Calculated properties

formula; space group; functional; upper edge divided by lower edge of the lowest-frequency gap in the r2SCAN phonon spectrum (set to 1 without a gap); phonon zero-point energy computed with the r2SCAN functional [meV atom⁻¹]; r2SCAN vibrational entropy at 298 K [J/(mol K)]
Sr3TeO4Br2; Amm2, #38; r2SCAN, harmonic; 1.04; 44.4; 310